We ran HSE06+D3 on Cu2BeSiTe4 [Pmn21] and found that its average volume per atom is 24 Å^3/atom.

When SrBaO4 [Cmmm, No. 65] (+1% biaxial strain in the (100) plane, other dimensions held) is calculated with LDA, the static relative permittivity is 22.

We ran r2SCAN+U on V2CaSrO6 [Pmc2_1, No. 26] and found that its electric field gradient V_zz at Sr is -3.80 ×10²¹ V/m², its strontium electric field gradient (EFG) asymmetry parameter is 0.31, its size of the Sr NMR quadrupolar coupling C_Q is 28.0 MHz, its highest Sr NQR frequency is 4.64 MHz, its electric field gradient V_zz at Ca is -1.60 ×10²¹ V/m² and its calcium electric field gradient (EFG) asymmetry parameter is 0.41.

We ran HSE06 on OsCsF6 [R-3, No. 148] (+3% uniaxial strain along [1-100]) and found that its net spin moment is 0.4 μB per atom.

When Cs2Sb3O(PO4)3 [P-1] (at 300 K) is calculated with r²SCAN, the heat-carrier mean free path (median) is 6.3 nm, the median v_g of heat-carrying phonons is 1.5 km/s and the median phonon scattering time for heat-carrying modes is 4.2 ps.

We ran HSE06 on HfC2N4 [Pbcn, No. 60] and found that its calculated electronic band gap is 4.1 eV.

We ran r2SCAN+rVV10 on Ca3AlAs3 [Cmce] and found that its calculated electronic band gap is 1.3 eV.

When Zn4SbSe2Br [I-42m, No. 121] is calculated with HSE06, the calculated direct band gap is 1.97 eV and the calculated band gap including spin-orbit coupling is 1.73 eV.